r²SCAN predicts that Hf3Zr2CrN6 in P2/m (+2% uniaxial strain along [100]) has an electronic DOS in a window of about ±0.4 eV centered on the Fermi energy of 0.314 states/eV per atom, a spin polarization near EF of -0.72 % and a maximum local spin moment of 2.467 μ_B.
PBEsol gives GeSi7C2 in R3m, no. 160 a V/N of 16.2 A^3/atom.
the study of doping limits (r2SCAN, against HSE06's band edges) predicts that LuAl3C3 in P63/mmc, no. 194 has an n-type pinning energy below the CBM of -1.04 eV, a p-type pinning level E_pin − E_VBM of -0.20 eV and a max(n-type doping limit below CBM, p-type doping limit above VBM) of -0.20 eV.
optPBE-vdW gives a BaMn2C2(101) slab in I4/mmm, no. 139 (d_slab = 10.2 Å) an electronic DOS in a window of about ±0.2 eV centered on the Fermi energy of 0.686 states/eV per atom, a spin polarization near EF of -17.29 % and a maximum local spin moment of 1.475 μ_B.
HSE06 gives ScInN2 in R3m a theoretical widest DOS gap near the Fermi level EF of 1.870 eV and a theoretical HOMO-LUMO gap of 1.870 eV.
r²SCAN predicts that SrAgP in P-6m2, no. 187 has a reflectivity at 450 nm of 45 %, a reflectivity at 550 nm of 41 %, a reflectivity at 633 nm of 35 % and a reflectivity at 650 nm of 34 %.
r2SCAN+rVV10 predicts that C4H4N8 in P21/c, no. 14 has an effective mass of electrons of 1.90 m_0.
r²SCAN predicts that La3Mn2C6 in P63/m, no. 176 has an enthalpy of formation of -0.29 eV atom⁻¹.
r²SCAN gives Pt5In in Cmmm a Drude plasma frequency of 4.53 eV, a r.m.s. Fermi speed of 3.51 ×10⁵ m/s, an interconnect figure of merit ρλ of 10.2 ×10⁻¹⁶ Ω m², a smallest principal plasma frequency of 4.02 eV, a largest principal plasma frequency of 5.00 eV and a ρλ product along the best axis of 8.44 ×10⁻¹⁶ Ω m².
PBEsol+D3 predicts that NaInGeS4 in I-4, no. 82 has an enthalpy of formation of -0.76 eV atom⁻¹.
HSE06 gives SrYLuF8 in C2/m, no. 12 a V/N of 13.2 A^3/atom.
r²SCAN gives Ba2Ni9B6 in R-3c, no. 167 (remark: metallic, and in good metals electrons carry most of the heat) a bulk/shear modulus ratio of 2.98, a longitudinal sound velocity vL of 5.63 km/s, a transverse acoustic velocity of 2.71 km/s, an average elastic wave velocity vm of 3.04 km/s, a Debye temp. of 394 K and a minimum lattice thermal conductivity κ_min of 1.2 W/m·K.
r²SCAN predicts that Fr2TcF6 in Fm-3m, no. 225 has an electron density-of-states effective mass of 18 m_0, an effective density of states for electrons at T = 300 K of 2e+21 per cm³, a CB1–CB2 separation within the CBM spin channel of 0.00 eV, an energy separation to the opposite-spin conduction band minimum of 1.36 eV, a hole density-of-states effective mass of 34 m_0 and a Nv at 300 K of 5e+21 per cm³.
r²SCAN gives a Cu6SnWSe8(100) slab in F-43m, no. 216 (top layer half a layer of Cu2Sn, then 4 Se) a WF of 5.03 eV.
r2SCAN+rVV10 shifted to the HSE06 gap gives SrPr2Se4 in I-42d, no. 122 (remark: 4f levels left out) a theoretical E_onset − Eg of 0.28 eV, a direct absorption edge (α = 10 μm⁻¹) of 3.17 eV, an optical absorption coefficient for vertical transitions at a wavelength of 589 nm of 0.00 per μm and a theoretical maximum power conversion efficiency of a 0.5 μm thick solar cell from direct absorption of 7.6 %.
r²SCAN gives Y2ScInN4 in P4/mmm (-1.5% biaxial strain in the (001) plane) a V/N of 13.2 A^3/atom.
r²SCAN predicts that Cr4Tc2NiAl2B6 in Cmmm has a crystallographic density Dx of 6.72 g cm⁻³, a signed distance to the hull of all other phases (positive above) of 7 meV per atom, a cohesive energy Ec of 5.51 eV atom⁻¹ and a density of states at the Fermi energy of 0.42 per eV per atom.
r²SCAN predicts that an AcPb3(150) slab in Cmcm, no. 63 has a surface energy γ of 0.57 J/m2.
r²SCAN gives Ba2EuZn2 in I4/mmm, no. 139 a V/N of 35.9 A^3/atom.
a search for surface states (r2SCAN+rVV10) gives γ-indium sesquiselenide (remark: may differ on a face or cut of like energy; a learned potential puts a cut that couldn't be used 0.12 J/m² lower) a theoretical in-gap extent of unoccupied surface states below the bulk CBM of 0.00 eV, a theoretical in-gap extent of occupied surface states above the bulk VBM of 0.21 eV and a theoretical total extent of surface states into the band gap of 0.21 eV.
r2SCAN+rVV10 with HSE06 band edges predicts that an InAs(110)/hexagonal MoTe2(0001) stack has a valence-band edge of InAs above that of MoTe2 of 0.11 eV and a conduction-band edge of InAs above that of MoTe2 of -0.81 eV.
r²SCAN gives Mn2Pt5Al in Pbam a magnitude of e²qQ/h at the Al site of 5.99 MHz and a highest pure quadrupole resonance frequency of aluminum of 1.80 MHz.
r2SCAN+rVV10 predicts that silicon monoselenide in Cmc21, no. 36 (at T = 600 K) has a κL along a in a single 100 nm grain of 5.4 W/m·K, a κL along b in a single 100 nm grain of 0.39 W/m·K and an intragranular κ_lat along the c axis (grain size 100 nm) of 5.3 W/m·K.
r2SCAN+rVV10 predicts that amorphous 47.8In2O3–16.8Ga2O3–12.4Al2O3–23SnO2 (mol%) (remark: a learned potential made the glass) has a dens. of 6.142 g cm⁻³, an elastic modulus of 118.463 GPa, a mean coordination of the cations of 5.333, an average bond distance of 2.060 angstrom and a per-atom formation energy of -2.014 eV atom⁻¹.
r2SCANh predicts that Sr15SnW8O40 in P1, no. 1 has a theoretical Eg of 3.45 eV.
r²SCAN predicts that Cu3AuSn in P213 has an enthalpy of formation of 0.12 eV atom⁻¹.
r²SCAN gives ScRhIn in Cmcm a Drude plasma frequency of 3.88 eV, a r.m.s. Fermi speed of 4.42 ×10⁵ m/s, an interconnect figure of merit ρλ of 15.9 ×10⁻¹⁶ Ω m², a smallest principal plasma frequency of 3.55 eV, a largest principal plasma frequency of 4.07 eV and a ρλ product along the best axis of 14.5 ×10⁻¹⁶ Ω m².
vdW-DF3-opt2 gives TaCr in Pm-3m an electronic DOS in a window of about ±0.2 eV centered on the Fermi energy of 0.955 states/eV per atom and an average band velocity magnitude at EF of 5.018 10⁵ m/s.
r2SCAN+rVV10 predicts that Y3InS in Cmcm, no. 63 has a minimum Y–S interatomic distance of 2.67 angstrom and a minimum Y–In interatomic distance of 3.18 angstrom.
r²SCAN gives thallous nitrite in P3121, no. 152 an elastic modulus c11 of 40.3 GPa, an elastic modulus c12 of 19.6 GPa, an elastic modulus c13 of 18.9 GPa, an elastic modulus c33 of 42.9 GPa, an elastic modulus c44 of 9.0 GPa and an elastic modulus c14 of 0.0 GPa.
r²SCAN gives La3MgAg4 in P4/mmm, no. 123 a V/N of 25.3 A^3/atom.
r²SCAN gives Sc5Ge2 in R-3m, no. 166 a theoretical Eg of 0.00 eV.